Calculated properties

DFT (PBEsol) gives sodium terbium oxide (NaTbO$_2$) (I4$_1$/amd) a conventional cell volume of 217.6 Å³ and a number of atoms in the cell of 16.
SevenNet-0+D3(BJ) (machine-learned potential) predicts that gold gallium selenide (AuGaSe$_2$) (Pna2$_1$) has a conventional cell volume of 386.6 Å³ and a number of atoms in the cell of 16.
PET-MAD-S 1.6+D3(BJ) (machine-learned potential) predicts that barium vanadium oxide (Ba$_2$V$_2$O$_7$) (C2/m) has a conventional cell volume (22 atoms) of 396.0 Å³ and a volume per atom of 18.00 Å³.
DFT (r2SCAN) gives N$_2$OTaY (Pmc2$_1$) a conventional cell volume (20 atoms) of 246.3 Å³.
r2SCANh predicts that pyrochlore Cd$_2$O$_7$Re$_2$ has a conventional cell volume (88 atoms) of 1060 Å³ and a volume per atom of 12.05 Å³.
DFT (PBE) predicts that molybdenum boride (MoB$_4$) (Immm) has a conventional cell volume of 85.11 Å³ and a number of atoms in the cell of 10.
r2SCAN+rVV10 predicts that NbOScSe$_3$ (R$\bar{3}$m) has a conventional cell volume (hexagonal axes) of 681.1 Å³ and a number of formula units Z of 6.
r2SCAN+U predicts that lithium nickel tantalum oxide (LiNiTaO$_4$) (Imma) has a conventional cell volume of 311.4 Å³ and a number of atoms in the cell of 28.
DFT (PBEsol) gives lead cadmium sulfide (PbCd$_3$S$_4$) (Cm) a conventional cell volume of 402.5 Å³ and a number of formula units Z of 2.
DFT (PBEsol) gives MnFe$_4$Co$_2$Pd intermetallic (P4$_2$/mmc) a conventional cell volume (16 atoms) of 187.4 Å³.
PET-OMat-S (machine-learned potential) gives IrCu$_2$Ni intermetallic (I4/mmm) a conventional cell volume of 98.71 Å³ and a number of atoms in the cell of 8.
r2SCAN+rVV10 gives BC$_4$N$_4$Tl (I4$_1$/a) a conventional cell volume of 676.4 Å³ and a number of formula units Z of 4.
CHGNet 0.3.0 (machine-learned potential) gives titanium oxide (TiO$_2$) (P4$_2$/nmc) a conventional cell volume of 62.13 Å³ and a number of atoms in the cell of 6.
PET-OMAD-S+D3(BJ) (machine-learned potential) predicts that O (Cmcm) (remark: doubtful: it relaxed to a cell whose proportions differ from the given one's by over 8%) has a conventional cell volume (8 atoms) of 105.7 Å³ and a volume per atom of 13.21 Å³.
r2SCAN+D3(BJ) gives indium gallium aluminum selenide (InGa$_3$Al$_4$Se$_8$) (P3m1) a conventional cell volume (16 atoms) of 403.7 Å³.
SOGGA predicts that rubidium potassium bromide (RbKBr$_2$) (Fm$\bar{3}$m) has a conventional cell volume (16 atoms) of 512.3 Å³.